DFT results

AgMg2GaS4 (I-42m) was studied in r2SCAN, where its vibrational contribution to the entropy at 50 K equals 30.4 J/(mol K), its vibrational contribution to the entropy at 100 K equals 80.0 J/(mol K), its vibrational contribution to the entropy at 200 K equals 169.6 J/(mol K), its vibrational contribution to the entropy at 298 K equals 236.8 J/(mol K), its vibrational contribution to the entropy at 600 K equals 368.0 J/(mol K) and its vibrational contribution to the entropy at 1000 K equals 468.0 J/(mol K).

Within r2SCAN, Ba2GaSi3 (Fmmm) is found to have a formation energy relative to the convex hull of 20 meV/atom, an atomization energy per atom of 3.97 eV/atom, a D(E_F) of 0.45 per eV per atom, a bare linear specific-heat coefficient γ_b of 6.36 mJ/(mol K²) and a density of 4.61 g/cc.

delafossite RhPdO2 (-2.4% uniaxial strain along [0001], other dimensions held) was studied in PBEsol+DMFT, where its Sommerfeld coefficient γ equals 1.672 mJ/(mol K²).

Within r2SCAN+rVV10, Cs3CaIn2Br9 (P-3m1) is found to have a formation energy relative to the convex hull of 45 meV/atom, an atomization energy per atom of 3.21 eV/atom, a D(E_F) of 0.016 per eV per atom, a bare linear specific-heat coefficient γ_b of 0.6 mJ/(mol K²) and a density of 4.25 g/cc.

Sc2TiB6 (P6/mmm) was studied in PET-OMAD-S (machine-learned potential), where its lowest ω_opt(Γ) (< 0 if imaginary) equals 295.3 cm⁻¹, its directionally averaged linear coefficient of thermal expansion (CTE) at 300 K equals 5.478 ppm/K, its Grüneisen coefficient at a temperature of 300 K equals 1.162, its heat capacity at 300 K under constant pressure equals 142.29 J/(mol K) and its S at 298.15 K equals 95.22 J/(mol K).

Within r2SCAN, YCoSn3 (I4mm) is found to have a formation energy relative to the convex hull of 133 meV/atom, an atomization energy per atom of 3.98 eV/atom, a D(E_F) of 0.33 per eV per atom, a bare linear specific-heat coefficient γ_b of 3.90 mJ/(mol K²), a density of 7.32 g/cc and a ΔH_f (incl. SOC) of -0.251 eV/atom.

Within r2SCAN, Zr2VMn3 (R-3m) is found to have a formation energy relative to the convex hull of 0.0 meV/atom, an atomization energy per atom of 4.46 eV/atom, a D(E_F) of 0.50 per eV per atom, a bare linear specific-heat coefficient γ_b of 7.14 mJ/(mol K²) and a density of 6.61 g/cc.

BaCaGe (P4/nmm) was studied in r2SCAN, where its vibrational contribution to the entropy at 50 K equals 23.7 J/(mol K), its vibrational contribution to the entropy at 100 K equals 57.0 J/(mol K), its vibrational contribution to the entropy at 200 K equals 102.0 J/(mol K), its vibrational contribution to the entropy at 298 K equals 130.5 J/(mol K), its vibrational contribution to the entropy at 600 K equals 182.1 J/(mol K) and its vibrational contribution to the entropy at 1000 K equals 219.9 J/(mol K).